zinc metasilicate ilmenite by PBE → volume of the conventional unit cell (hexagonal axes, 30 atoms) 281.3 Å³
AsIrZn [C2/m, #12] by r²SCAN → volume of the conventional unit cell 196.7 Å³, number of atoms in the cell 12
BiPr2Pt2Y3 [I-42m, #121] by PBEsol → volume of the conventional unit cell (32 atoms) 850.9 Å³
rocksalt strontium monosulfide [Fm-3m, #225] by mBEEF → volume of the conventional unit cell 224.5 Å³, number of formula units Z 4
CdSe2Sn [P-4m2, #115] by rVV10+SOC → volume of the conventional unit cell (8 atoms) 271.3 Å³
Cs2Ge2SiSe5 [P-421m] by PBE → volume of the conventional unit cell (20 atoms) 750.6 Å³
vanadium(IV) telluride [P-3m1, #164] by rVV10 → volume of the conventional unit cell (3 atoms) 79.85 Å³, volume per atom 26.62 Å³
PdSc [Pm-3m, #221] by HSE06 → volume of the conventional unit cell 35.80 Å³, number of formula units Z 1, volume per atom 17.90 Å³